First-principles data

r²SCAN+rVV10 predicts that tetragonal ordered FeSe0.5S0.5 (P4mm, tetragonal) has an E_above_hull of 0.0 meV atom⁻¹, an atomization energy per atom of 4.36 eV/atom and a ρ_calc of 4.70 g/cc.

HSE06 with spin–orbit coupling gives electrons in chalcopyrite MgSiN2 (I-42d) a 600 K Seebeck coefficient when doped to 1e+18 carriers per cubic centimeter of -469 μV K⁻¹, a 600 K Seebeck coefficient when doped to 1e+19 carriers per cubic centimeter of -274 μV K⁻¹ and a 600 K Seebeck coefficient when doped to 1e+20 carriers per cubic centimeter of -106 μV K⁻¹.

r²SCAN+rVV10 predicts that orthorhombic cupric hypophosphite (Pbca, orthorhombic) has a Cu 3d PDOS per atom integrated over occupied states of 9.2, an occupied Cu 3d band centre relative to the VBM of -1.66 eV, a H 1s PDOS per atom integrated over occupied states of 1.0, an occupied H 1s band centre relative to the VBM of -4.89 eV, a P 3p PDOS per atom integrated over occupied states of 1.9 and an occupied P 3p band centre relative to the VBM of -5.73 eV.

WC predicts that hexagonal dicobalt silicide (P63/mmc, hexagonal) has an electronic DOS in a window of about ±0.2 eV centered on the Fermi energy of 0.898 states/eV per atom.

rev-vdW-DF2 gives B3 beryllium selenide a computed minimum direct band gap of 4.263 eV. In the lab, BeSe (F-43m) shows a smallest direct gap of 5.5 eV (zincblende, direct gap at zone centre).

phonons at Γ and the response to a field (r²SCAN) predicts that orthorhombic ordered SnTe0.2S0.8 (Cmc21, orthorhombic) (temperature: 600, bands: hse06, carriers: holes, doping: 19) has a total (electronic + ionic) dielectric constant passed to AMSET of 22.2 and an effective polar phonon frequency in energy units of 26 meV.

r2SCAN gives ErAgW2O8 (C2/m) a CBM effective mass of 2.70 mₑ.

r2SCAN predicts that a (112)-oriented surface of tetragonal ZnMnS2 (P-4m2, tetragonal) has a surface formation energy of 0.6 J/m².

r2SCAN gives orthorhombic BeSiN2 (Pna21) a r2SCAN full-QHA average linear CTE at 300 K of 3.5 10⁻⁶/K and a fraction of the positive contribution to thermal expansion canceled by modes with negative Grüneisen parameters at 300 K (r2SCAN) of 0.00 %.

HSE06 predicts that triclinic C14H9MnO7 (P-1, triclinic) has a computed band gap of 3.7 eV.

N12 predicts that rhombohedral In7P2As4Sb (R3m, rhombohedral) (pressurized to 2 GPa) has a mean atomic volume of 27 Å^3/atom.

r2SCAN gives tetragonal ordered Zr0.5Ti0.5Zn (P4/mmm, tetragonal) an EFG tensor eigenvalue Vzz for Zr of -1.42 ×10²¹ V/m², an electric field gradient asymmetry η at the zirconium nucleus of 0.00, an unsigned quadrupole coupling constant (QCC) of Zr of 6.02 MHz, a highest nuclear quadrupole resonance frequency of zirconium of 1.81 MHz, an EFG tensor eigenvalue Vzz for Ti of 0.48 ×10²¹ V/m² and an electric field gradient asymmetry η at the titanium nucleus of 0.00.

r²SCAN+U gives orthorhombic Ni2Nb3SbO12 (Cmm2, orthorhombic) a magnetic moment of 0.0 μB/atom.

HSE06 predicts that Cd4TeSe2S (I-42m) has a computed band gap of 1.6 eV.

PBEsol predicts that tetragonal Co3Pd2 (P4/mmm, tetragonal) (in the unit cell of Co3Ni2) has a magnetic moment of 1.1 μB/atom.

r²SCAN+rVV10 with HSE06 band edges gives tetragonal SrS2(112) grown on hexagonal LaSeF(10-12) a valence-band edge of SrS2 above that of LaSeF of 1.33 eV and a conduction-band edge of SrS2 above that of LaSeF of 1.25 eV.

r²SCAN+rVV10 predicts that monoclinic BaLaSb2S6 (P21/c, monoclinic) has a CBM effective mass of 0.70 mₑ.

r²SCAN+rVV10 predicts that triclinic C12H14N2O5 (P-1, triclinic) has a nearest-neighbour bond length d(H–N) of 1.02 angstrom, a nearest-neighbour bond length d(H–O) of 1.03 angstrom, a nearest-neighbour bond length d(C–H) of 1.08 angstrom, a nearest-neighbour bond length d(C–O) of 1.22 angstrom, a nearest-neighbour bond length d(O–N) of 1.23 angstrom and a NN C–C separation of 1.38 angstrom.

DD-r²SCANH with spin-orbit coupling gives tetragonal Ag2CuTaTe4 (P-42m, tetragonal) a computed band gap of 2.0 eV.

PBE0 gives BaMg2H6 (P4/mmm) a computed minimum direct band gap of 4.600 eV.

r2SCAN predicts that Sr2NiH4 (Pmmn) has an E_above_hull of 38 meV atom⁻¹, an atomization energy per atom of 3.04 eV/atom and a ρ_calc of 3.74 g/cc.

r2SCAN predicts that orthorhombic trilithium niobate (Pmn21, orthorhombic) (remark: signs depend on the cell's orientation) has a r33^el of -0.25 pm/V, a r13^el of 0.47 pm/V, a r51^el of 0.45 pm/V, a r42^el of 0.44 pm/V and a r23^el of 0.48 pm/V.

r2SCAN predicts that triclinic Mn3Se4 (P-1, triclinic) has an elastic stiffness constant C44 of 30.6 GPa, an elastic stiffness constant C55 of 20.0 GPa, an elastic stiffness constant C66 of 27.5 GPa, an elastic stiffness constant C14 of -3.1 GPa, an elastic stiffness constant C15 of 12.3 GPa and an elastic stiffness constant C16 of -12.7 GPa.

r2SCAN gives LBO (LiB3O5) (Pna21) an rms vibrational amplitude of Li in the a direction at 298 K of 0.130 angstrom, a b-axis RMS displacement of Li at 298 K of 0.100 angstrom, a u_rms,∥c(Li, 298 K) of 0.139 angstrom, an rms vibrational amplitude of B in the a direction at 298 K of 0.080 angstrom, a b-axis RMS displacement of B at 298 K of 0.073 angstrom and a u_rms,∥c(B, 298 K) of 0.080 angstrom.

r2SCAN gives tetragonal Sr2CaLaIr (P4/mmm, tetragonal) an unscreened intraband plasma energy of 2.82 eV, a minimum Drude plasma frequency over polarization directions of 2.73 eV, a lowest plasmon energy ħω_pl of 7.18 eV, a LSPR quality factor −ε′/ε″ (λ = 633 nm) of 0.14, a total solar absorptance of an opaque surface of 43 % and a fraction of daylight transmitted by a 10-nm-thick film of 38 %.

r²SCAN+U gives the (11-1) surface of α-NiMoO4 (C2/m) (ending in 3 O over Mo, from the bulk band edges) a surface EA of 4.8 eV.

PET-MAD-S 1.6+D3(BJ) (machine-learned potential) gives monoclinic ZnAsS3 (C2/m, monoclinic) ((001)-plane biaxial strain: +0.5%) a wavenumber of the lowest-lying optical phonon at the Brillouin zone centre (negative if imaginary) of 52.34 1/cm.

GFN1-xTB (tight binding) predicts that InB4P3As2 (I-4m2) has a wavenumber of the lowest-lying optical phonon at the Brillouin zone centre (negative if imaginary) of 38.75 1/cm.

HSE06 gives tetragonal Cs2NaMnF6 (I4/mmm, tetragonal) a computed band gap of 3.6 eV.

r²SCAN+rVV10 predicts that monoclinic Sn4AsTe2S (P2/m, monoclinic) has an EFG tensor eigenvalue Vzz for As of 3.32 ×10²¹ V/m², an electric field gradient asymmetry η at the arsenic nucleus of 0.76, an unsigned quadrupole coupling constant (QCC) of As of 25.0 MHz, a highest nuclear quadrupole resonance frequency of arsenic of 13.7 MHz, an EFG tensor eigenvalue Vzz for S of -1.54 ×10²¹ V/m² and an electric field gradient asymmetry η at the sulfur nucleus of 0.34.

LDA predicts that neutral Ge_P (site 2 of 3) in monoclinic CuGe2P3 (Cc, monoclinic) (supercell of 36 atoms) has a computed electronic gap between occupied and empty levels of 0.000 eV.

r²SCAN+rVV10 shifted to the HSE06 gap gives triclinic Sc(NO3)2(OH)·3H2O (P-1, triclinic) a direct absorption onset at α = 1 μm⁻¹ of 5.85 eV, a computed energy difference ΔE (absorption onset minus band gap) of 0.25 eV, a direct absorption onset at α = 10 μm⁻¹ of 6.60 eV, a coefficient of direct absorption for 589 nm light of 0.00 per μm and an ideal solar cell efficiency η (thickness L = 0.5 μm, direct absorption) of 0.0 %.